Calculated properties

When monoclinic ruthenium nickel silicide Ru4NiSi5 (C2/m) is calculated with DFT-PBEsol, the unit-cell volume is 242.8 Å³ and the number of atoms in the cell is 20.
We ran DFT (r2SCAN) on orthorhombic intermetallic Gd3Tl5 (Cmcm) and found that its conventional cell volume (Z = 4) is 870.4 Å³.
We ran DFT-PBE on rhombohedral ordered IrGe0.25Si0.75 (R3) and found that its unit cell volume (hexagonal axes) is 334.0 Å³ and its number of atoms in the cell is 24.
When orthorhombic B2K3NbO12Ta2 (Amm2) is calculated with DFT-PBEsol, the volume of the conventional unit cell is 525.2 Å³ and the number of atoms in the cell is 40.